DFT results

SrVO2H (space group P4/mmm) was studied in r2SCAN, where its volume equals 11 Å³ per atom.